Formula & Space group & Case & Method & Remark & Result & experiment \\
\hline
B19 PtNb & - & +1.6% uniaxial strain along [001], other dimensions held & HSE & - & calculated band gap 0.00 eV & unstrained PtNb (phase not stated): band gap = 0 eV (a metal, no gap) \\
Cu3NbSe2S2 & Cmm2 & N on Se's site & r2SCAN with HSE06 band edges & further charges may be stable & ε(0/-1) − E$_{v}$ 0.32 eV; E$_{c}$ − ε(0/-1) 2.00 eV & - \\
orthorhombic Na$_{3}$IO$_{4}$ & #31 & - & r2SCAN shifted to the HSE06 gap & - & refractive index n$_{a}$ at 589 nm 2.01; refractive index at 589 nm for light polarized along b 1.85; refractive index n$_{c}$ at 589 nm 1.84 & - \\
orthorhombic AgPd$_{5}$Y$_{2}$ & #55 & - & r²SCAN & - & minimum Pd–Ag interatomic distance 2.86 Å; minimum Y–Pd interatomic distance 2.86 Å; d$_{NN}$(Pd–Pd) 2.89 Å & - \\
Ag2BeSnSe4 & I-42m & - & r2SCAN+rVV10 & - & bulk-to-shear modulus ratio 3.44; speed of longitudinal sound waves 3.81 km s⁻¹; shear-wave speed c$_{s}$ 1.74 km s⁻¹; mean acoustic wave velocity 1.96 km s⁻¹; Debye temperature 202 K; lower limit of lattice thermal conductivity 0.49 W m⁻¹ K⁻¹ & - \\
tetragonal GdEuH$_{4}$ & #123 & - & r²SCAN & - & ε″ (interband, 3 eV) 2.3; ε″ (interband, 5 eV) 3.8 & - \\
orthorhombic Al$_{5}$Ti$_{3}$ & #47 & - & r²SCAN & - & reflectivity at 450 nm 50 %; reflectivity at 550 nm 53 %; reflectivity at 633 nm 55 %; reflectivity at 650 nm 55 % & - \\
Rb4Bi3SbSe8 & R-3m & - & r2SCAN+rVV10 & - & formation energy relative to the convex hull 12 meV/atom; E$_{coh}$ per atom 3.09 eV per atom; mass density 5.71 g/cm^3; SOC-corrected formation energy -0.820 eV per atom & - \\
orthorhombic PdK$_{2}$ClBr$_{3}$ & #38 & - & r²SCAN & - & lattice parameter a 4.240 Å; lattice parameter b 10.13 Å; cell parameter along the c axis 10.66 Å; mass density 3.336 g/cm^3; mean nearest-neighbour distance 2.644 Å & - \\
triclinic C$_{10}$H$_{11}$ClO$_{2}$ & #2 & - & r2SCAN+rVV10 & - & bulk-to-shear modulus ratio 2.28; speed of longitudinal sound waves 3.69 km s⁻¹; shear-wave speed c$_{s}$ 1.94 km s⁻¹; mean acoustic wave velocity 2.17 km s⁻¹; Debye temperature 309 K; lower limit of lattice thermal conductivity 0.96 W m⁻¹ K⁻¹ & - \\
monoclinic RuSrSi$_{2}$ & #11 & - & r²SCAN & - & modulus of the ruthenium nuclear quadrupole coupling e²Qq/h 40.1 MHz; highest Ru NQR frequency 11.7 MHz & - \\
rhombohedral KAsF$_{6}$ & #166 & - & r²SCAN & - & avg. Bader vol. (K) 19.2 Å^3; avg. Bader vol. (As) 5.0 Å^3; avg. Bader vol. (F) 14.7 Å^3 & - \\
Pd15Cu4Ag & P4/mmm & - & r²SCAN & - & avg. Bader vol. (Pd) 15.2 Å^3; avg. Bader vol. (Cu) 11.1 Å^3; avg. Bader vol. (Ag) 14.7 Å^3 & - \\
Fe$_{4}$N(110) deposited on YScO$_{3}$(100) & - & - & r2SCAN+rVV10 & - & shortest interatomic distance across the interface 1.91 Å; dipole-induced potential shift at the interface 0.22 eV & - \\
cubic Ta$_{2}$Hg$_{2}$O$_{7}$ & #227 & - & r2SCAN+rVV10 & - & mass density 10.19 g/cm^3; formation energy with respect to competing phases -26 meV/atom; E$_{coh}$ per atom 5.67 eV per atom & - \\
tetragonal Ag$_{2}$AuTi & #139 & on the lattice of ScAuAg2 & rSCAN & - & D(E) averaged from about 0.2 eV below to about 0.2 eV above E$_{F}$ 0.791 states/eV per atom; mean magnitude of the group velocity on the Fermi surface 3.254 10⁵ m/s; spin polarization near the Fermi level 50.89 %; maximum site-projected spin moment 1.050 μ_B & - \\